First-principles data

HgCl2·H2O (space group Cmc2_1, No. 36) by r2SCAN+rVV10 => electron mass (along c) 0.43 m_e, electron mass (along a) 0.46 m_e, electron mass (along b) 0.62 m_e
(NH4)2C4O4 (space group C2/m, No. 12) by r2SCAN+rVV10 => electron mass (at 14° from c) 0.99 m_e, electron mass (at 14° from the normal to the bc plane) 2.5 m_e, electron mass (along b) 25 m_e
NaEuP4O12 (space group P2_1/c, No. 14) by DFT (r2SCAN) => electron mass (at 27° from the normal to the bc plane) 40 m_e
barium beryllium chloride (BaBeCl4) (space group Pnna, No. 52) by r2SCAN+rVV10 => electron mass (along b) 1.0 m_e, electron mass (along c) 1.4 m_e, electron mass (along a) 2.9 m_e
LuCm(PO4)2 (space group I-4m2) by DFT (r2SCAN) => electron mass (along c) 34 m_e
Ba4CaF10 (space group I4/m) by DFT (r2SCAN) => electron mass (in the ab plane) 0.57 m_e, electron mass (along c) 0.53 m_e
C7H5KO5S (space group P-1, No. 2) by r2SCAN+rVV10 => electron mass (along [1−10]) 3.1 m_e, electron mass (at 12° from [11−1]) 7.6 m_e, electron mass (at 12° from [111]) 14 m_e
CsP3O8 (space group P-3) by DFT (r2SCAN) => electron mass (in the ab plane) 0.60 m_e, electron mass (along c) 0.58 m_e
HAsO2 (space group Pna21) by r2SCAN+rVV10 => electron mass (along c) 0.76 m_e, electron mass (along a) 2.8 m_e, electron mass (along b) 3.4 m_e
BaAuScTe2Se (space group Cmcm, No. 63) by r2SCAN+rVV10 => electron mass (along a) 0.40 m_e, electron mass (along b) 1.3 m_e, electron mass (along c) 1.4 m_e
molybdenum oxide (Mo13O33) (space group P1, No. 1) by r2SCAN+U => electron mass (at 15° from [111]) 8.2 m_e, electron mass (at 24° from [1−11]) 9.7 m_e, electron mass (at 23° from [11−1]) 13 m_e
sodium lithium tin oxide (Na4Li2SnO5) (space group I4mm, No. 107) by DFT (r2SCAN) => electron mass (in the ab plane) 0.44 m_e, electron mass (along c) 0.47 m_e
magnesium manganese oxide (Mg2Mn3O8) (space group Pmn2_1, No. 31) by r2SCAN+U => electron mass (along a) 1.2 m_e, electron mass (along c) 2.5 m_e, electron mass (along b) 4.3 m_e
lithium silver palladium fluoride (LiAgPdF5) (space group C2/c, No. 15) by DFT (r2SCAN) => electron mass (along b) 6.5 m_e, electron mass (at 2° from a) 8.7 m_e
C7H8S (space group P2_1/c, No. 14) by r2SCAN+rVV10 => electron mass (at 3° from a) 1.6 m_e, electron mass (along b) 4.6 m_e, electron mass (at 3° from the normal to the ab plane) 7.9 m_e
Gd2Ge2O7 (space group P1, No. 1) by DFT (r2SCAN) => electron mass (at 22° from [1−11]) 2.6 m_e, electron mass (at 19° from [111]) 2.9 m_e, electron mass (at 13° from [10−1]) 3.3 m_e
Cs4UCl7 (space group C2/m) by r2SCAN+U => electron mass (along b) 0.75 m_e, electron mass (at 8° from the normal to the bc plane) 14 m_e, electron mass (at 8° from c) 20 m_e
huntite-type LaFe3(BO3)4 by r2SCAN+U => electron mass (in the ab plane) 38 m_e
Ca3O2(AsO4) (space group Cmc21) by DFT (r2SCAN) => electron mass (along c) 1.1 m_e, electron mass (along a) 40 m_e, electron mass (along b) 49 m_e
lithium lead bismuth fluoride (LiPbBiF8) (space group I-4, No. 82) by DFT (r2SCAN) => electron mass (in the ab plane) 8.0 m_e, electron mass (along c) 6.0 m_e
Rb2Cd2Se2S (space group C2/m) by r2SCAN+rVV10 => electron mass (at 14° from the normal to the ab plane) 0.31 m_e, electron mass (across that direction) 0.23 m_e
h-BN by r2SCAN+rVV10 => electron mass (in the ab plane) 0.46 m_e, electron mass (along c) 2.7 m_e
monoclinic InVO4 (space group C2/m, No. 12) by DFT (r2SCAN) => electron mass (at 30° from c) 2.4 m_e, electron mass (along b) 2.7 m_e, electron mass (at 30° from the normal to the bc plane) 15 m_e
Pb2SiSe4 (space group P2_1/c, No. 14) by r2SCAN+rVV10 => electron mass (at 25° from [101]) 0.27 m_e, electron mass (along b) 0.48 m_e, electron mass (at 2° from [10−1]) 3.2 m_e
Tm3O4Cl (space group Cmcm) by DFT (r2SCAN) => electron mass (along a) 0.37 m_e, electron mass (along c) 0.47 m_e, electron mass (along b) 0.58 m_e
barium hafnium titanium oxide (Ba3Hf2TiO9) (space group P-3m1, No. 164) by DFT (r2SCAN) => electron mass (in the ab plane) 0.91 m_e, electron mass (along c) 0.97 m_e
C30H34N8O8 (space group P-1, No. 2) by r2SCAN+rVV10 => electron mass (at 2° from a) 8.2 m_e
gold aluminum selenide (AuAlSe2) (space group Ibam, No. 72) by r2SCAN+rVV10 => electron mass (along b) 0.27 m_e, electron mass (along a) 0.30 m_e, electron mass (along c) 0.42 m_e
Ti2Pt2GaBi (space group I-42d) by DFT (r2SCAN) => electron mass (in the ab plane) 0.75 m_e, electron mass (along c) 2.8 m_e
AgCrTeO6 (space group Cc, No. 9) by DFT (r2SCAN) => electron mass (at 24° from the normal to the bc plane) 1.0 m_e, electron mass (at 4° from [10−1]) 2.1 m_e, electron mass (along b) 4.5 m_e
thallium platinum sulfide (Tl2Pt5S6) (space group P2_1/c, No. 14) by DFT (r2SCAN) => electron mass (at 7° from a) 0.55 m_e, electron mass (along b) 0.83 m_e, electron mass (at 7° from the normal to the ab plane) 2.8 m_e
CsAsH (space group C2/m, No. 12) by r2SCAN+rVV10 => electron mass (at 32° from [101]) 0.42 m_e, electron mass (along b) 0.82 m_e, electron mass (at 13° from [10−1]) 2.2 m_e